At the r²SCAN level, Y2Ni2Sn (P4/mbm) shows a main component Vzz of the EFG tensor at Sn of 9.66 ×10²¹ V/m² and a Sn-site field-gradient asymmetry parameter of 0.00.

At the r²SCAN level, BaNd2In2O7 (P42/mnm) shows a main component Vzz of the EFG tensor at Ba of -14.5 ×10²¹ V/m², a Ba-site field-gradient asymmetry parameter of 0.35, a Ba quadrupolar coupling constant CQ (absolute value) of 82.6 MHz, a highest zero-field quadrupole resonance frequency of the Ba nuclei of 42.2 MHz, a main component Vzz of the EFG tensor at In of 4.80 ×10²¹ V/m² and an In-site field-gradient asymmetry parameter of 0.43.